With PBE+D3(BJ), we obtain for LiInPI [R3m] a cell volume V (hexagonal axes, 12 atoms) of 289.3 Å³.